{"compound": "NiB", "space_group": "Cmcm", "method": "r2SCAN", "constant-volume heat capacity at 50 K [J/(mol K)]": 3.6, "constant-volume heat capacity at 100 K [J/(mol K)]": 13.8, "constant-volume heat capacity at 200 K [J/(mol K)]": 28.6, "constant-volume heat capacity at 298 K [J/(mol K)]": 36.8, "constant-volume heat capacity at 600 K [J/(mol K)]": 45.8, "constant-volume heat capacity at 1000 K [J/(mol K)]": 48.4, "experiment": "heat capacity 34.63 J/(mol K) (298.15 K)"}
{"compound": "t-HfO2", "system": "at 2.5 GPa", "method": "PBEsol", "absolute entropy at 298.15 K [J/(mol K)]": 59.37, "experiment": "HfO2 (monoclinic, P21/c) at ambient pressure: standard entropy 59.4 J/(mol K) (298 K)"}
{"compound": "rock-salt TaC", "space_group": "Fm-3m", "method": "r2SCAN with the coupling to phonons", "electronic specific heat coefficient γ calculated with r2SCAN [mJ/(mol K²)]": 2.75, "experiment": "Sommerfeld coefficient 3.2 mJ/(mol K²) (nearly stoichiometric, composition closest to 1:1)"}
{"compound": "La2Mg12In7", "space_group": "P-3", "method": "r2SCAN", "formation energy relative to the convex hull [meV/atom]": 31, "atomization energy per atom [eV/atom]": 2.40, "Fermi-level density of states [per eV per atom]": 0.40, "bare Sommerfeld coefficient [mJ/(mol K²)]": 19.7, "ρ [g cm⁻³]": 4.31}